DFT results

With r2SCAN-L, we obtain for RhPdIn2 (space group Fm-3m) a cell volume V of 276.6 Å³ and a number of formula units Z of 4.
With r2SCAN meta-GGA, we obtain for MgHgZnSSe2 (space group Cc) a cell volume of 594.5 Å³, a number of atoms in the cell of 24 and a volume per atom of 24.77 Å³.
Calculations on K2PtBr4 (space group P4/mmm) with DFT-LDA yield a unit cell volume of 209.5 Å³, a number of formula units Z of 1 and a volume per atom of 29.92 Å³.
With SG4, we obtain for Sr2NiAgSi6 (space group Amm2) a volume of the conventional unit cell (20 atoms) of 358.2 Å³.
Calculations on MgPb5Cu4In4 (space group C2/m) with PET-OMat-S (machine-learned potential) yield a unit cell volume of 677.1 Å³ and a number of atoms in the cell of 28.
Calculations on KNbS2 (space group P21/m) with r2SCAN meta-GGA yield a unit cell volume of 165.1 Å³, a number of atoms in the cell of 8 and a volume per atom of 20.64 Å³.
Calculations on scheelite-type ScVO4 (space group I41/a) with SevenNet-l3i5 (machine-learned potential) yield a volume of the unit cell (Z = 4) of 260.3 Å³ and a volume per atom of 10.85 Å³.
Calculations on YZnP (space group P-6m2) with HSE06 hybrid DFT yield a unit cell volume (3 atoms) of 55.32 Å³.